Calculated properties

crystal  symmetry  case  method  result
orthorhombic CuYPbSe2S  Cmcm, no. 63  -  DFT-r2SCAN  me*[100] 0.41 m₀; electron effective mass along [010] 0.68 m₀; effective electron mass in the c direction 2.9 m₀
orthorhombic Pd3Y6La  Cmc2_1, no. 36  -  DFT-r2SCAN  ΔEf -0.5 eV atom⁻¹
hexagonal In3Pd2IrMg3  P-62m, no. 189  -  DFT-r2SCAN  Ir 5d projected DOS at the Fermi level (states/eV per Ir atom) 0.67; Pd 4d projected DOS at the Fermi level (states/eV per Pd atom) 0.12; In 5s projected DOS at the Fermi level (states/eV per In atom) 0.075; In 5p projected DOS at the Fermi level (states/eV per In atom) 0.41
face-centered cubic Al(111) on an orthorhombic InS(101) substrate  -  -  r2SCAN+rVV10  minimum interfacial distance 2.36 angstrom; dipole-induced potential shift at the interface -0.44 eV
Y2Rh2Ga  Immm  -  DFT-r2SCAN  calculated band gap Eg 0.0 eV
hexagonal Zr4AsC2S  P-6m2, no. 187  on the lattice of Zr4AsN2S  HSEsol  N(E) within ~0.2 eV of EF 0.327 states/eV per atom
orthorhombic Al3GaPAs3  Amm2, no. 38  -3% biaxial strain in the (001) plane  DFT-r2SCAN  longest As bond length in the first coordination shell 2.439 angstrom; strain perpendicular to the (001) plane 2.738 %
Pt2AgAu  R3m  -  DFT-r2SCAN  ΔEf 0.0 eV atom⁻¹